DFT results

formula  symmetry  functional  result
C3 Ge3 Ta5 Zr1  #156  DFT (PBEsol)  volume of the unit cell (12 atoms) 203.1 Å³; volume per atom 16.92 Å³
Cu1 Nb1 Ru1 Sn1  #216  r2SCAN meta-GGA  volume of the unit cell 252.8 Å³; number of atoms in the cell 16
Al3 Ir1 Ta2  #194  r2SCAN meta-GGA  volume of the unit cell 183.0 Å³; number of formula units Z 2
Co1 Ni2 Ru1 Si8  #65  SCAN  volume of the unit cell (24 atoms) 315.9 Å³; volume per atom 13.16 Å³
cubic Cs2KMnF6  -  PBEsol, at 300 K with vibrations, on the crystal relaxed again in that  volume of the unit cell 753.2 Å³; number of atoms in the cell 40
C1 O2 Zr6  #162  DFT (PBEsol)  volume of the unit cell (9 atoms) 142.2 Å³; volume per atom 15.80 Å³
Br1 C1 La1  #12  r2SCAN meta-GGA  volume of the unit cell (Z = 4) 314.9 Å³
Ca2 Cl3 Cs2 F1 H2  #63  SevenNet-0+D3(BJ) (machine-learned potential)  volume of the unit cell (Z = 4) 1016 Å³; volume per atom 25.41 Å³
Co2 Ge3 La2 Pb1 Si2  #5  DFT (PBEsol)  volume of the unit cell 374.4 Å³; number of formula units Z 2
NpSi2 (neptunium disilicide)  #141  r2SCAN meta-GGA  volume of the unit cell 227.8 Å³; number of atoms in the cell 12; volume per atom 18.98 Å³
F6 Ga1 Mn1 Rb1  #149  r2SCAN meta-GGA  volume of the unit cell 152.2 Å³; number of atoms in the cell 9
wurtzite ZnS  P63mc  SevenNet-0 (machine-learned potential)  volume of the unit cell 81.06 Å³; number of formula units Z 2